{"compound": "BaMg4AuZn2", "space_group": "R-3m", "method": "r²SCAN", "modulus of the zinc nuclear quadrupole coupling e²Qq/h [MHz]": 4.20, "highest ν_NQR(Zn) [MHz]": 1.26}
{"compound": "Cs3K3Te2Se4", "space_group": "P-62m", "method": "r2SCAN+rVV10", "modulus of the potassium nuclear quadrupole coupling e²Qq/h [MHz]": 0.944, "highest ν_NQR(K) [MHz]": 0.472, "zz component of the Te electric-field-gradient tensor in its principal axis system [×10²¹ V/m²]": 87.4, "electric field gradient asymmetry η at the tellurium nucleus": 0.00, "zz component of the Se electric-field-gradient tensor in its principal axis system [×10²¹ V/m²]": 61.9, "electric field gradient asymmetry η at the selenium nucleus": 0.00}
{"compound": "BaAu7Ge2", "space_group": "Cmmm", "method": "r²SCAN", "modulus of the germanium nuclear quadrupole coupling e²Qq/h [MHz]": 12.2, "highest ν_NQR(Ge) [MHz]": 1.99}
{"compound": "LaMg4Pd2", "space_group": "Cmmm", "method": "r²SCAN", "modulus of the palladium nuclear quadrupole coupling e²Qq/h [MHz]": 114, "highest ν_NQR(Pd) [MHz]": 34.1}
{"compound": "CrI2 (chromium(II) iodide)", "space_group": "C2/m", "method": "r2SCAN+U+rVV10", "modulus of the iodine nuclear quadrupole coupling e²Qq/h [MHz]": 317, "highest ν_NQR(I) [MHz]": 93.0}
{"compound": "Sc3MgO", "space_group": "Cmcm", "method": "r²SCAN", "modulus of the oxygen nuclear quadrupole coupling e²Qq/h [MHz]": 0.428, "highest ν_NQR(O) [MHz]": 0.117}
{"compound": "Pd2Cu2AgAu2", "space_group": "C2/m", "method": "r²SCAN", "modulus of the copper nuclear quadrupole coupling e²Qq/h [MHz]": 6.63, "highest ν_NQR(Cu) [MHz]": 3.33, "zz component of the Ag electric-field-gradient tensor in its principal axis system [×10²¹ V/m²]": 1.95, "electric field gradient asymmetry η at the silver nucleus": 0.11}
{"compound": "Ti6NbZn", "space_group": "P4/mmm", "method": "r²SCAN", "modulus of the zinc nuclear quadrupole coupling e²Qq/h [MHz]": 5.17, "highest ν_NQR(Zn) [MHz]": 1.55}
{"compound": "Sc2Hf3Co2", "space_group": "C2/m", "method": "r²SCAN", "modulus of the cobalt nuclear quadrupole coupling e²Qq/h [MHz]": 51.4, "highest ν_NQR(Co) [MHz]": 10.8}
{"compound": "V2Co3B2", "space_group": "Cmmm", "method": "r²SCAN", "modulus of the boron nuclear quadrupole coupling e²Qq/h [MHz]": 0.042, "highest ν_NQR(B) [MHz]": 0.021}
{"compound": "Cs2PtHgH6", "space_group": "P-3m1", "method": "r²SCAN", "modulus of the hydrogen nuclear quadrupole coupling e²Qq/h [MHz]": 0.089, "highest ν_NQR(H) [MHz]": 0.068}
{"compound": "Mg5Ga2Al", "space_group": "P63/mmc", "method": "r²SCAN", "modulus of the aluminum nuclear quadrupole coupling e²Qq/h [MHz]": 2.95, "highest ν_NQR(Al) [MHz]": 0.884}
{"compound": "MgMnGe", "space_group": "P4/nmm", "method": "r²SCAN", "modulus of the manganese nuclear quadrupole coupling e²Qq/h [MHz]": 11.9, "highest ν_NQR(Mn) [MHz]": 3.56, "zz component of the Ge electric-field-gradient tensor in its principal axis system [×10²¹ V/m²]": -1.97, "electric field gradient asymmetry η at the germanium nucleus": 0.00, "modulus of the germanium nuclear quadrupole coupling e²Qq/h [MHz]": 9.36, "highest ν_NQR(Ge) [MHz]": 1.56}
{"compound": "Sr(BF4)3", "space_group": "P63/m", "method": "r²SCAN", "modulus of the boron nuclear quadrupole coupling e²Qq/h [MHz]": 0.247, "highest ν_NQR(B) [MHz]": 0.130}
{"compound": "Zr2Zn3Al", "space_group": "P63/mmc", "method": "r²SCAN", "modulus of the zinc nuclear quadrupole coupling e²Qq/h [MHz]": 13.2, "highest ν_NQR(Zn) [MHz]": 3.90, "zz component of the Al electric-field-gradient tensor in its principal axis system [×10²¹ V/m²]": 1.45, "electric field gradient asymmetry η at the aluminum nucleus": 0.03, "modulus of the aluminum nuclear quadrupole coupling e²Qq/h [MHz]": 5.14, "highest ν_NQR(Al) [MHz]": 1.54}
{"compound": "RbK2Cu2F7", "space_group": "I4/mmm", "method": "r2SCAN+U", "modulus of the potassium nuclear quadrupole coupling e²Qq/h [MHz]": 1.41, "highest ν_NQR(K) [MHz]": 0.705, "zz component of the Cu electric-field-gradient tensor in its principal axis system [×10²¹ V/m²]": 30.2, "electric field gradient asymmetry η at the copper nucleus": 0.00, "modulus of the copper nuclear quadrupole coupling e²Qq/h [MHz]": 160, "highest ν_NQR(Cu) [MHz]": 80.2}